B4 Co1 Fe2 Ni1 in Pm, #6; WC (remark: another spin order may be lower); total spin moment 1.06 μB per formula unit
As1 Co1 V1 in F$\bar{4}$3m, #216; r2SCAN meta-GGA; total spin moment 1.00 μB per formula unit